| formula | space group | theory | remark | result |
|---|---|---|---|---|
| BaAsN | C2/m, monoclinic | r2SCAN+rVV10 | - | unit cell volume 316.4 Å³; number of atoms in the cell 12 |
| K5H4Br | R-3m | r2SCAN meta-GGA | - | unit cell volume (hexagonal axes) 763.6 Å³; number of atoms in the cell 30 |
| LaYAl$_2$O$_6$ | Imm2, orthorhombic | r2SCAN meta-GGA | - | unit cell volume (20 atoms) 210.7 Å³ |
| Ta$_3$V$_3$N$_{10}$ | Amm2, orthorhombic | PET-OMAD-S (machine-learned potential) | - | unit cell volume (Z = 2) 370.8 Å³ |
| ScIn$_3$AlN$_5$ | Imm2, orthorhombic | GGA-PBEsol | - | unit cell volume 281.1 Å³; number of formula units Z 2; volume per atom 14.06 Å³ |
| In$_4$AsP$_3$ | Pm-3m, cubic | r2SCAN meta-GGA | - | unit cell volume 170.5 Å³; number of formula units Z 1; volume per atom 21.32 Å³ |
| CuSe$_6$F$_2$ | P-1, triclinic | r2SCAN+rVV10 | - | unit cell volume (Z = 1) 198.5 Å³ |
| Mg$_2$Sc$_2$O$_5$ | P6$_3$/mmc, hexagonal | rigid-ion Morse (force field) | - | unit cell volume (Z = 2) 226.2 Å³; volume per atom 12.57 Å³ |
| CsH2I | Pmmn | GGA-PBEsol | - | unit cell volume 237.7 Å³; number of formula units Z 2; volume per atom 29.71 Å³ |
| K$_2$NiSb$_2$ | Cmmm, orthorhombic | r2SCAN meta-GGA | - | unit cell volume (Z = 2) 302.6 Å³ |
| ordered RbLiCdSe$_{0.5}$S$_{1.5}$ | C2, monoclinic | GGA-PBEsol | - | unit cell volume 483.5 Å³; number of atoms in the cell 20; volume per atom 24.17 Å³ |
| AuNiBi$_2$ | P-3m1, trigonal | r2SCAN+rVV10 | - | unit cell volume 88.33 Å³; number of formula units Z 1 |
| Bi$_2$MnSnS$_6$ | C2/m, monoclinic | r2SCAN+rVV10 | - | unit cell volume (20 atoms) 476.8 Å³; volume per atom 23.84 Å³ |
| Ga$_2$AsSb | Cm, monoclinic | r2SCAN+D4 | - | unit cell volume 405.4 Å³; number of formula units Z 4 |
| Cd$_3$Sn$_2$PbAs$_3$Sb$_3$ | Cm, monoclinic | PET-OMat-S (machine-learned potential) | - | unit cell volume 799.9 Å³; number of atoms in the cell 24 |
| Ba$_2$NiSn$_3$ | Pmmn, orthorhombic | GGA-PBE | - | unit cell volume 373.8 Å³; number of formula units Z 2 |
| Na$_2$TlAlS$_4$ | I-4, tetragonal | HSE06 hybrid DFT | - | unit cell volume (16 atoms) 404.5 Å³ |
| HfFeIr$_2$Ni$_2$Ga$_2$ | P-4m2, tetragonal | MACE-MPA-0 (machine-learned potential) | - | unit cell volume 113.2 Å³; number of atoms in the cell 8 |
| MgZnO2 | Cm | GGA-PBEsol | - | unit cell volume 189.2 Å³; number of formula units Z 4; volume per atom 11.83 Å³ |
| CdBi$_2$ | P-3m1, trigonal | HSE06 hybrid DFT | - | unit cell volume 94.00 Å³; number of atoms in the cell 3; volume per atom 31.33 Å³ |
| Pd$_3$Cu | P2/m, monoclinic | r2SCAN meta-GGA | - | unit cell volume (8 atoms) 113.3 Å³; volume per atom 14.16 Å³ |
| Al$_2$NP | R3m, rhombohedral | DFT-LDA | - | unit cell volume (hexagonal axes, Z = 3) 175.1 Å³ |
| ZrTi$_2$SnS$_8$ | P3m1, trigonal | rVV10 | - | unit cell volume (12 atoms) 261.6 Å³ |
| CsCo$_2$P$_2$ | I4/mmm, tetragonal | HSE06 hybrid DFT | - | unit cell volume (10 atoms) 192.3 Å³ |
| Ho$_2$FeC$_4$ | Ibam, orthorhombic | GGA-PBE | - | unit cell volume (Z = 4) 357.3 Å³ |
| CdI2-type VCl2 | P-3m1 | r2SCAN meta-GGA | - | unit cell volume (Z = 1) 67.35 Å³ |
| Re4S5Se3 | P3m1 | HSE06+D3(BJ) | - | unit cell volume 203.3 Å³; number of formula units Z 1 |
| Sc2Si | P63/mmc | GGA-PBEsol | - | unit cell volume (6 atoms) 110.7 Å³ |
| Rb$_3$TeF | Pm-3m, cubic | r2SCAN meta-GGA | - | unit cell volume (Z = 1) 168.5 Å³ |
| ZrCl$_4$ | P2/c, monoclinic | MACE-MPA-0 (a learned potential that was trained on PBE), at its own relaxed structure and not DFT's | - | unit cell volume 363.4 Å³; number of formula units Z 2 |
| Ge$_2$OF$_5$ | C2/m, monoclinic | DFT-LDA | - | unit cell volume 351.8 Å³; number of formula units Z 4 |
| CsAuH$_2$ | R-3m, rhombohedral | r2SCAN meta-GGA | doubtful: it relaxed to a cell whose proportions differ from the given one's by over 8% | unit cell volume (hexagonal axes, Z = 3) 343.7 Å³ |